{"compound": "Sc₅MgZn₆", "space_group": "Immm, No. 71", "method": "r²SCAN", "worst-axis ρ0λ [×10⁻¹⁶ Ω m²]": 21.9}
{"compound": "Ti₃SeTe₅", "space_group": "P3m1, No. 156", "method": "rev-vdW-DF2", "density of states within about 0.2 eV of the Fermi energy [states/eV per atom]": 0.494}
{"compound": "Ag₂PtF₈", "space_group": "C2/m, No. 12", "method": "r2SCAN shifted to the HSE06 gap", "calculated E_onset − Eg [eV]": 0.22, "lowest photon energy with direct absorption coefficient α_dir ≥ 10 μm⁻¹ [eV]": 2.22, "optical absorption coefficient for vertical transitions at a wavelength of 589 nm [per μm]": 0.00, "ideal solar cell efficiency for a 0.5 μm thick absorber with direct absorption only [%]": 16.7}
{"compound": "Cs₂MgPuBr₆", "space_group": "Fm-3m, No. 225", "method": "r2SCAN+rVV10", "magnetic moment per atom [Bohr magnetons per atom]": 0.60}
{"compound": "Ba₂Ag₆InAl", "space_group": "C2/m, No. 12", "method": "r²SCAN", "formation energy [eV atom⁻¹]": -0.21}
{"compound": "MnRu2", "space_group": "C2/m", "method": "r²SCAN", "formation energy [eV atom⁻¹]": -0.06}
{"compound": "Ba₂ZnTeO₆", "space_group": "Fm-3m, No. 225", "system": "(100) face, ZnTeO₄-terminated, with O beneath, from the bulk band edges", "method": "HSE06", "surface electron affinity χ [eV]": 4.80}
{"compound": "tetragonal TiAlN₂(001) [rock salt (100)] on top of trigonal Ti₂O(10-10)", "method": "r2SCAN+rVV10", "work of separation [J/m^2]": 3.69, "shortest distance across the interface [Å]": 2.16, "Φ(film) − Φ(substrate) [eV]": -2.11}
{"compound": "Zn₇Cu", "space_group": "Fmmm, No. 69", "method": "r²SCAN", "atomic volume [Å³/atom]": 13.7}
{"compound": "ordered CdTe₀.₈₇₅Se₀.₁₂₅", "space_group": "F-43m, No. 216", "system": "XPS Se 3d5/2 signal", "method": "HSE06", "binding energy EB (E_VBM = 0) [eV]": 52.70}
{"compound": "ordered Mg₀.₂₅Hg₀.₇₅Te", "space_group": "P-43m, No. 215", "system": "(100) face, terminated by a half layer of Hg, with 2 Te beneath, from the bulk band edges", "method": "r2SCAN+rVV10", "surface electron affinity χ [eV]": 4.83}
{"compound": "Ni5S", "space_group": "C2/m", "method": "PBEsol+DMFT", "highest long-lived on-site d-electron moment in the paramagnetic (PM) phase [μB]": 0.181, "largest unscreened (instantaneous) d-shell local moment [μB]": 1.019, "quasiparticle mass enhancement 1/Z": 1.711}
{"compound": "Ga₆Te₂Se₃S", "space_group": "P3m1, No. 156", "method": "SevenNet-0+D3(BJ) (machine-learned potential)", "remark": "without LO-TO splitting", "ω_max(Γ) [cm^-1]": 281}
{"compound": "orthorhombic Ba₂In₂O₅", "system": "gap: G0W0, wavelength: 589, thickness: 500", "method": "r2SCAN with independent particles and G0W0's gap, where absorption reaches 1 per μm", "remark": "0.80 eV above the gap", "optical absorption edge taken at α = 1 μm⁻¹ [eV]": 3.37}
{"compound": "Sr₂SbBr", "system": "(001) surface slab, thickness ≈ 10 Å, indexed as {100} in the underlying cubic cell, As substituted for the outermost Sb", "method": "HSE06", "calculated direct band gap [eV]": 1.682}
{"compound": "La₂NiSnO₆", "space_group": "P2₁/c, No. 14", "system": "evaluated at temperature T = 600 K", "method": "r2SCAN+U", "grain-interior phonon thermal conductivity parallel to a at 100 nm grain size [W m-1 K-1]": 2.1, "lattice thermal conductivity along the b axis within a single 100 nm grain [W m-1 K-1]": 1.8, "κL along c in a single 100 nm grain [W m-1 K-1]": 2.0}